First-principles data

We ran WC on BaCuAgO2 (C2/c) (remark: doubtful: it includes the strain energy of another functional's geometry) and found that its energy of mixing ΔE_mix (reference states: BaAg2O2 and BaCu2O2, both in space group I41/amd) is -8.504 meV atom⁻¹.